First-principles data

Formula & Symmetry & Theory & Unit-cell volume [Å³] & Number of atoms in the cell \\
\hline
Au1 Cu7 Pt1 & #44 & EAM (force field) & 224.6 & 18 \\